Computed values

- chalcopyrite AlAgS2 (space group I-42d): PBEsol+D3 unit cell volume (16 atoms) 326.4 Å³, volume per atom 20.40 Å³
- Ga5NP2As2 (space group R3m): GFN1-xTB (tight binding) unit cell volume (hexagonal axes) 635.8 Å³, number of formula units Z 3, volume per atom 21.19 Å³